Task: estimate the BLYP result for BaLa2O2 in I4/mmm (remark: doubtful: it relaxed to a cell whose proportions differ from the given one's by over 8%).
Answer: unit cell volume (Z = 2) 344.7 Å³

Q: What does MACE-MPA-0+D3(BJ) (machine-learned potential) give for HfZrCl8 in P2?
A: The volume of the unit cell (10 atoms) is 280.9 Å³.